DFT results

Within GGA-PBEsol, trigonal Au7Cu2 (P-31m, no. 162) is found to have a unit cell volume (9 atoms) of 143.3 Å³.
Within r²SCAN, orthorhombic YNi5Al7 (Imm2, no. 44) is found to have a unit cell volume (26 atoms) of 358.0 Å³.
Within HSE06+D3, trigonal BaHfI6 (P312, no. 149) is found to have a unit cell volume of 352.0 Å³ and a number of atoms in the cell of 8.
Within GGA-PBE, cubic Y3In (Pm-3m, no. 221) is found to have a unit cell volume of 115.3 Å³, a number of formula units Z of 1 and a volume per atom of 28.82 Å³.
Within MS2, IrInS (Pmn21) is found to have a unit cell volume of 108.8 Å³ and a number of atoms in the cell of 6.
Within r²SCAN, orthorhombic CaMg2Al20 (Cmcm, no. 63) is found to have a unit cell volume (Z = 4) of 1637 Å³.
tetragonal AgI (P4/nmm) was studied in MACE-MPA-0+D3(BJ) (machine-learned potential), where its unit cell volume (Z = 2) equals 120.9 Å³.
Within GGA-PBEsol, trigonal BaPb2 (P-3m1, no. 164) is found to have a unit cell volume of 109.4 Å³ and a number of atoms in the cell of 3.
Within r²SCAN, YPTe (Pnma) is found to have a unit cell volume of 598.1 Å³, a number of formula units Z of 8 and a volume per atom of 24.92 Å³.
YAgTe2 (R-3m) was studied in r²SCAN+rVV10, where its unit cell volume (hexagonal axes) equals 346.4 Å³ and its number of atoms in the cell equals 12.
Within B3LYP, Pt7RhO15F (Pm) is found to have a unit cell volume (Z = 1) of 265.4 Å³.
Within PET-OMat-S (machine-learned potential), tetragonal Fe2Pt5Ni3 (P4/mmm, no. 123) is found to have a unit cell volume (10 atoms) of 135.8 Å³.
Na4NpO5 (I4/m) was studied in GGA-PBEsol, where its unit cell volume equals 260.0 Å³ and its number of atoms in the cell equals 20.
Within r²SCAN+rVV10, tetragonal AgAlSiTe4 (I-4, no. 82) is found to have a unit cell volume (Z = 2) of 424.9 Å³.
Within r²SCAN, Li2PaPuO6 (R-3) is found to have a unit cell volume (hexagonal axes, Z = 3) of 384.6 Å³.
Within GGA-PBEsol, TiMoCN (P-6) is found to have a unit cell volume of 127.3 Å³ and a number of formula units Z of 3.
cubic Mg4Ir7As6 (Im-3m, no. 229) was studied in r²SCAN, where its unit cell volume (34 atoms) equals 534.5 Å³.
LaAlO (P4/nmm) was studied in r²SCAN, where its unit cell volume equals 138.7 Å³ and its number of formula units Z equals 2.
Within GGA-PBE, monteponite (cadmium oxide) is found to have a unit cell volume (8 atoms) of 109.4 Å³.
rhombohedral ScGaAl2O6 (R3, no. 146) was studied in GGA-PBE, where its unit cell volume (hexagonal axes, Z = 3) equals 296.2 Å³ and its volume per atom equals 9.873 Å³.
orthorhombic Cu5NiSn2 (Pmm2, no. 25) was studied in PET-OMat-S (machine-learned potential), where its unit cell volume (8 atoms) equals 112.9 Å³.
Within GGA-PBE, monoclinic AuNi3Sn4 (C2/m, no. 12) is found to have a unit cell volume (16 atoms) of 302.9 Å³.
Within GGA-PBEsol, Lu2ScAlO6 (I4/m) is found to have a unit cell volume of 217.3 Å³, a number of atoms in the cell of 20 and a volume per atom of 10.86 Å³.
Within r²SCAN, tetragonal RbMn2PTe (I4mm, no. 107) is found to have a unit cell volume of 267.9 Å³, a number of atoms in the cell of 10 and a volume per atom of 26.79 Å³.
Within r²SCAN+rVV10, rhombohedral SrPb3I8 (R-3m, no. 166) is found to have a unit cell volume (hexagonal axes, 36 atoms) of 1561 Å³.
Within r²SCAN+rVV10, RbNbO3 (Imma) is found to have a unit cell volume (20 atoms) of 416.8 Å³ and a volume per atom of 20.84 Å³.
Within r²SCAN, tetragonal LaPdSi3 (I4mm, no. 107) is found to have a unit cell volume (10 atoms) of 183.9 Å³ and a volume per atom of 18.39 Å³.
triclinic C6H6Al2F2O4 (P-1, no. 2) was studied in r²SCAN+D3(BJ), where its unit cell volume (Z = 1) equals 204.1 Å³.
Within r²SCAN, orthorhombic Mn3Ir5 (Cmmm, no. 65) is found to have a unit cell volume of 220.5 Å³ and a number of atoms in the cell of 16.
orthorhombic Na3NpO4 (Fmmm, no. 69) was studied in r²SCAN, where its unit cell volume equals 844.8 Å³, its number of formula units Z equals 8 and its volume per atom equals 13.20 Å³.
orthorhombic AuZn4Ga (Imma, no. 74) was studied in r²SCAN, where its unit cell volume (24 atoms) equals 370.8 Å³.
Within r²SCAN, tetragonal Bi2ZrO4Cl2 (I4/mmm, no. 139) is found to have a unit cell volume (Z = 2) of 297.5 Å³.